In2ScZn (Cmcm) by r2SCAN -> hull distance 65 meV atom⁻¹, cohesive energy Ec 2.90 eV/atom, DOS at the Fermi level 0.31 per eV per atom, γ_band 2.92 mJ/(mol K²), density 6.90 g/cm3
Hg3S2Tl4 (C2/m) by r2SCAN+rVV10 -> hull distance 74 meV atom⁻¹, cohesive energy Ec 2.18 eV/atom, DOS at the Fermi level 0.11 per eV per atom, γ_band 2.34 mJ/(mol K²), density 9.64 g/cm3, E_form (SOC) -0.148 eV/atom
ScIr4Al3 (P4/mmm) by r2SCAN -> hull distance 0.0 meV atom⁻¹, cohesive energy Ec 6.48 eV/atom, DOS at the Fermi level 0.18 per eV per atom, γ_band 3.36 mJ/(mol K²), density 13.13 g/cm3, E_form (SOC) -1.041 eV/atom
GeIn3Ti12 (Pmmm) by r2SCAN -> hull distance 32 meV atom⁻¹, cohesive energy Ec 4.45 eV/atom, DOS at the Fermi level 0.92 per eV per atom, γ_band 34.9 mJ/(mol K²), density 5.84 g/cm3
Y5NiSb2 (Pnma) by r2SCAN+rVV10 -> hull distance 0.0 meV atom⁻¹, cohesive energy Ec 4.88 eV/atom, DOS at the Fermi level 0.53 per eV per atom, γ_band 9.92 mJ/(mol K²), density 5.87 g/cm3, E_form (SOC) -0.856 eV/atom
Ag4MgY3 (P4/mmm) by r2SCAN -> hull distance 34 meV atom⁻¹, cohesive energy Ec 3.47 eV/atom, DOS at the Fermi level 0.67 per eV per atom, γ_band 12.56 mJ/(mol K²), density 6.65 g/cm3
Cl6IrNi (P-31c) by r2SCAN+U+rVV10 -> hull distance 0.0 meV atom⁻¹, DOS at the Fermi level 0.64 per eV per atom, γ_band 12.00 mJ/(mol K²), density 4.45 g/cm3, E_form (SOC) -0.783 eV/atom
Ca2RuZn2 (Immm) by r2SCAN -> hull distance 69 meV atom⁻¹, cohesive energy Ec 2.83 eV/atom, DOS at the Fermi level 0.55 per eV per atom, γ_band 6.45 mJ/(mol K²), density 4.81 g/cm3
Ba8Ga2In (C2/m) by r2SCAN -> hull distance 10 meV atom⁻¹, cohesive energy Ec 2.52 eV/atom, DOS at the Fermi level 0.52 per eV per atom, γ_band 13.4 mJ/(mol K²), density 4.57 g/cm3
Pt2SnY (P63/mmc) by r2SCAN -> hull distance 0.0 meV atom⁻¹, cohesive energy Ec 5.77 eV/atom, DOS at the Fermi level 0.44 per eV per atom, γ_band 4.16 mJ/(mol K²), density 12.31 g/cm3, E_form (SOC) -1.052 eV/atom
Fe4Rh4Pd5 (I4/m) by r2SCAN -> hull distance 75 meV atom⁻¹, cohesive energy Ec 4.78 eV/atom, DOS at the Fermi level 0.67 per eV per atom, γ_band 20.5 mJ/(mol K²), density 10.65 g/cm3
Sn5Sb4Se (I4/mmm) by r2SCAN+rVV10 -> hull distance 25 meV atom⁻¹, cohesive energy Ec 3.20 eV/atom, DOS at the Fermi level 0.38 per eV per atom, γ_band 8.9 mJ/(mol K²), density 6.87 g/cm3, E_form (SOC) -0.078 eV/atom
K2SrCu3F12 (R-3m) by r2SCAN -> hull distance 1 meV atom⁻¹, cohesive energy Ec 3.92 eV/atom, DOS at the Fermi level 0.22 per eV per atom, γ_band 9.2 mJ/(mol K²), density 3.78 g/cm3
Si3TiV4 (I4/mcm) by r2SCAN -> hull distance 91 meV atom⁻¹, cohesive energy Ec 5.26 eV/atom, DOS at the Fermi level 0.69 per eV per atom, γ_band 12.96 mJ/(mol K²), density 5.22 g/cm3
F8Rb3Zr (I-42m) by r2SCAN -> hull distance 50 meV atom⁻¹, cohesive energy Ec 4.47 eV/atom, DOS at the Fermi level 0.83 per eV per atom, γ_band 23.6 mJ/(mol K²), density 3.87 g/cm3
FeNb3Se6 (P6322) by r2SCAN -> hull distance 5 meV atom⁻¹, cohesive energy Ec 4.84 eV/atom, DOS at the Fermi level 0.49 per eV per atom, γ_band 11.4 mJ/(mol K²), density 6.59 g/cm3
AsNb5Si2 (I4/mcm) by r2SCAN -> hull distance 3 meV atom⁻¹, cohesive energy Ec 6.26 eV/atom, DOS at the Fermi level 0.50 per eV per atom, γ_band 9.44 mJ/(mol K²), density 7.62 g/cm3
YScPdAu (Amm2) by r2SCAN -> hull distance 52 meV atom⁻¹, cohesive energy Ec 4.80 eV/atom, DOS at the Fermi level 0.60 per eV per atom, γ_band 5.64 mJ/(mol K²), density 8.54 g/cm3, E_form (SOC) -0.902 eV/atom
RhSi2Sr (R-3m) by r2SCAN -> hull distance 75 meV atom⁻¹, cohesive energy Ec 4.84 eV/atom, DOS at the Fermi level 0.61 per eV per atom, γ_band 5.72 mJ/(mol K²), density 5.09 g/cm3
Fe3Ni2 (Immm) by r2SCAN -> hull distance 37 meV atom⁻¹, cohesive energy Ec 4.71 eV/atom, DOS at the Fermi level 0.64 per eV per atom, γ_band 7.50 mJ/(mol K²), density 8.29 g/cm3
B6Mn21Nb2 (Fm-3m) by r2SCAN -> hull distance 91 meV atom⁻¹, cohesive energy Ec 4.22 eV/atom, DOS at the Fermi level 0.61 per eV per atom, γ_band 42.0 mJ/(mol K²), density 7.11 g/cm3
MoRh3Al2 (P4/mmm) by r2SCAN -> hull distance 33 meV atom⁻¹, cohesive energy Ec 5.67 eV/atom, DOS at the Fermi level 0.29 per eV per atom, γ_band 4.08 mJ/(mol K²), density 9.32 g/cm3
Al2GaLa5 (I4/mcm) by r2SCAN -> hull distance 33 meV atom⁻¹, cohesive energy Ec 4.10 eV/atom, DOS at the Fermi level 0.82 per eV per atom, γ_band 15.52 mJ/(mol K²), density 5.64 g/cm3
Mn3O8Sb (P63mc) by r2SCAN+U -> hull distance 95 meV atom⁻¹, DOS at the Fermi level 0.22 per eV per atom, γ_band 6.4 mJ/(mol K²), density 5.14 g/cm3, E_form (SOC) -1.734 eV/atom
Al30Mg23 (R-3) by r2SCAN -> hull distance 1 meV atom⁻¹, cohesive energy Ec 2.79 eV/atom, DOS at the Fermi level 0.39 per eV per atom, γ_band 48.8 mJ/(mol K²), density 2.27 g/cm3
Bi2O6Re (Aea2) by r2SCAN -> hull distance 12 meV atom⁻¹, cohesive energy Ec 4.78 eV/atom, DOS at the Fermi level 0.29 per eV per atom, γ_band 6.12 mJ/(mol K²), density 9.72 g/cm3, E_form (SOC) -1.430 eV/atom
C2HfTa2 (Immm) by r2SCAN -> hull distance 86 meV atom⁻¹, cohesive energy Ec 8.27 eV/atom, DOS at the Fermi level 0.28 per eV per atom, γ_band 3.35 mJ/(mol K²), density 13.7 g/cm3, E_form (SOC) -0.772 eV/atom
AlPd3Y2 (P63/mmc) by r2SCAN -> hull distance 49 meV atom⁻¹, cohesive energy Ec 4.92 eV/atom, DOS at the Fermi level 0.58 per eV per atom, γ_band 8.28 mJ/(mol K²), density 7.76 g/cm3
Mg2Rh5Si3 (Cmc21) by r2SCAN -> hull distance 49 meV atom⁻¹, cohesive energy Ec 5.23 eV/atom, DOS at the Fermi level 0.41 per eV per atom, γ_band 9.8 mJ/(mol K²), density 7.56 g/cm3
Al2O9Sr3V (P-3m1) by r2SCAN -> hull distance 87 meV atom⁻¹, cohesive energy Ec 5.89 eV/atom, DOS at the Fermi level 0.22 per eV per atom, γ_band 7.7 mJ/(mol K²), density 5.17 g/cm3
Co7Cu2La3 (R-3m) by r2SCAN -> hull distance 84 meV atom⁻¹, cohesive energy Ec 4.38 eV/atom, DOS at the Fermi level 0.60 per eV per atom, γ_band 17.0 mJ/(mol K²), density 8.25 g/cm3
Ge2STe2 (Cmc21) by r2SCAN+rVV10 -> hull distance 102 meV atom⁻¹, cohesive energy Ec 3.30 eV/atom, DOS at the Fermi level 0.38 per eV per atom, γ_band 4.50 mJ/(mol K²), density 5.61 g/cm3, E_form (SOC) -0.058 eV/atom